Computed values

C3H9Br3P2 (P21/c) / r2SCAN+rVV10 / ΔEf: -0.29 eV/atom
Ag3Co(CN)6 (P-31m), holes / r2SCAN with spin–orbit coupling / largest ratio of power factor to scattering time at room temperature: 8.9 ×10¹⁰ W/(m K² s) / largest ratio of power factor to scattering time at 600 K: 16 ×10¹⁰ W/(m K² s) / largest ratio of power factor to scattering time at 900 K: 19 ×10¹⁰ W/(m K² s)
Tb2Mg (I4/mmm) / r2SCAN / Tb 5d partial density of states at the Fermi level per eV per Tb atom: 1.08
a-Co37Fe30Nb11P22 / r2SCAN (remark: a learned potential made the glass; this method failed its lab check) / vibrational thermal conductivity at room temperature: 0.78 W/mK